Simulation summary

| Crystal | Space group | Method | Result |
|---|---|---|---|
| Br3LiRb2 | Cmcm | r²SCAN+rVV10 | unit cell volume (Z = 4) 764.4 Å³ |
| CsCl-type BaSe | - | HSEsol | unit cell volume 60.12 Å³; number of atoms in the cell 2 |
| CNZr3 | R3m | PBEsol | unit cell volume (hexagonal axes, Z = 3) 220.7 Å³; volume per atom 14.71 Å³ |
| Ag2GeTe3 | Cc | r2SCAN | unit cell volume 751.2 Å³; number of atoms in the cell 24 |
| CoFeGaSi | F-43m | r2SCAN | unit-cell volume (16 atoms) 176.2 Å³ |
| Mo2GaAlB4 | P-6m2 | r2SCAN | conventional cell volume (8 atoms) 82.64 Å³ |
| NaLi3Ta4O12 | Im-3 | SevenNet-l3i5 (machine-learned potential) | unit cell volume 447.2 Å³; number of atoms in the cell 40 |
| Hf6TaC4N3 | R3m | PET-OMat-S (machine-learned potential) | cell volume V (hexagonal axes) 505.1 Å³; number of formula units Z 3 |